## YSeF (#194)
r²SCAN results
ΔE_hull: 39 meV atom⁻¹
cohesion energy: 5.68 eV atom⁻¹
ρ_calc: 4.83 g/cm^3